{"compound": "Au2 Nb1", "space_group": "P6/mmm, No. 191", "system": "Hf-on-Nb substitution, 1 out of 9", "method": "r²SCAN", "mean density of states in a window of roughly ±0.4 eV centred on EF [states/eV per atom]": 0.335}
{"compound": "C2 P2 Ti3 V1", "space_group": "P-3m1, No. 164", "method": "DFT-LDA", "mean density of states in a window of roughly ±0.4 eV centred on EF [states/eV per atom]": 0.457}
{"compound": "Li1 Pd3 Sr3", "space_group": "Cmcm, No. 63", "system": "[010]–[100] shear strain: +3.6%", "method": "HSE", "mean density of states in a window of roughly ±0.4 eV centred on EF [states/eV per atom]": 0.352, "E_strained − E_unstrained [meV atom⁻¹]": 2.253, "stress in shear [GPa]": 0.775}
{"compound": "Se4 Sn1 Y5", "space_group": "I4/m, No. 87", "system": "I-on-Se substitution, 1 out of 12", "method": "r²SCAN", "mean density of states in a window of roughly ±0.4 eV centred on EF [states/eV per atom]": 0.422}
{"compound": "Al3 Ga3 N5 P1", "space_group": "Cm, No. 8", "system": "neutral Al on the Ga site (site 1 of 3), simulation box of 36 atoms", "method": "GGA-PBEsol", "mean density of states in a window of roughly ±0.4 eV centred on EF [states/eV per atom]": 0.028}
{"compound": "ZrTiPdIn", "space_group": "P4mm", "system": "neutral In vacancy, 32-atom cell", "method": "r²SCAN", "mean density of states in a window of roughly ±0.4 eV centred on EF [states/eV per atom]": 1.087}
{"compound": "Au6 Sb3 Se1 Te2", "space_group": "Cm, No. 8", "method": "mBEEF", "mean density of states in a window of roughly ±0.4 eV centred on EF [states/eV per atom]": 0.400}
{"compound": "Ni2 Sr1 Zn3", "space_group": "P6/mmm, No. 191", "method": "HSE12s", "mean density of states in a window of roughly ±0.4 eV centred on EF [states/eV per atom]": 0.403}
{"compound": "C4 Mo1 W1 Zr2", "space_group": "P2/m, No. 10", "method": "r²SCAN+D3(BJ)", "mean density of states in a window of roughly ±0.4 eV centred on EF [states/eV per atom]": 0.292}
{"compound": "Ba6 N6 O1 Re2", "space_group": "R-3, No. 148", "method": "DFT-LDA", "mean density of states in a window of roughly ±0.4 eV centred on EF [states/eV per atom]": 0.558, "maximum spin magnetic moment on a single atom [Bohr magnetons]": 0.000}
{"compound": "Ag1 Au2 Pd3 Sn8", "space_group": "Pm, No. 6", "method": "OFR2", "mean density of states in a window of roughly ±0.4 eV centred on EF [states/eV per atom]": 0.369}
{"compound": "C5 Ge3 Si4 Sn4", "space_group": "P1, No. 1", "method": "v2-sregTM", "mean density of states in a window of roughly ±0.4 eV centred on EF [states/eV per atom]": 0.099}
{"compound": "Ga5AlN3As3", "space_group": "P3m1", "system": "-2.4% biaxial strain in the (0001) plane", "method": "r²SCAN", "mean density of states in a window of roughly ±0.4 eV centred on EF [states/eV per atom]": 0.112, "E_strained − E_unstrained [meV atom⁻¹]": 13.47, "average in-plane normal stress (+ tensile, − compressive) [GPa]": -5.559}
{"compound": "Ag3 Au5 In6 Sn2", "space_group": "Pmm2, No. 25", "system": "neutral Sn on the In site (site 1 of 4), simulation box of 32 atoms", "method": "DFT-LDA", "mean density of states in a window of roughly ±0.4 eV centred on EF [states/eV per atom]": 0.321}
{"compound": "W6Ni7", "space_group": "R-3m", "system": "+0.5% biaxial strain in the (0001) plane", "method": "GGA-PBEsol", "mean density of states in a window of roughly ±0.4 eV centred on EF [states/eV per atom]": 1.080, "E_strained − E_unstrained [meV atom⁻¹]": 1.133, "average in-plane normal stress (+ tensile, − compressive) [GPa]": 2.815}
{"compound": "GeAs2", "space_group": "Pa-3", "method": "GGA-PBEsol", "mean density of states in a window of roughly ±0.4 eV centred on EF [states/eV per atom]": 0.356}
{"compound": "Bi1 Fe2 O8 Sb1", "space_group": "Immm, No. 71", "system": "uniaxial strain ∥ [100]: +2.4%, transverse dimensions constant", "method": "BLYP", "mean density of states in a window of roughly ±0.4 eV centred on EF [states/eV per atom]": 0.266, "maximum spin magnetic moment on a single atom [Bohr magnetons]": 3.835}
{"compound": "Mg4 Sn3", "space_group": "Immm, No. 71", "method": "TM", "mean density of states in a window of roughly ±0.4 eV centred on EF [states/eV per atom]": 0.415}
{"compound": "Ir4 Nb1 Sn7", "space_group": "Immm, No. 71", "system": "near configuration", "method": "r²SCAN", "mean density of states in a window of roughly ±0.4 eV centred on EF [states/eV per atom]": 0.350}
{"compound": "Cr4 Mo1 N3", "space_group": "P6_3/mmc, No. 194", "method": "LAK", "mean density of states in a window of roughly ±0.4 eV centred on EF [states/eV per atom]": 0.460, "maximum spin magnetic moment on a single atom [Bohr magnetons]": 2.682}
{"compound": "C2 Mo1 Ta1", "space_group": "P-6m2, No. 187", "system": "superlattice with 1/1 periodicity", "method": "optB88-vdW", "mean density of states in a window of roughly ±0.4 eV centred on EF [states/eV per atom]": 0.518}
{"compound": "Ti2PtAl3", "space_group": "Imma", "system": "neutral O interstitial, 24-atom cell", "method": "r²SCAN", "mean density of states in a window of roughly ±0.4 eV centred on EF [states/eV per atom]": 0.595}
{"compound": "Bi1 Pd6 Sr1", "space_group": "Cmmm, No. 65", "system": "at the lattice parameters of CaPd6Bi", "method": "GGA-PBEsol", "mean density of states in a window of roughly ±0.4 eV centred on EF [states/eV per atom]": 0.469}
{"compound": "Ga1 Ir3 Si4 Y2", "space_group": "P-4m2, No. 115", "system": "Cd-on-Ga substitution, 1 out of 4", "method": "rev-vdW-DF2", "mean density of states in a window of roughly ±0.4 eV centred on EF [states/eV per atom]": 0.474}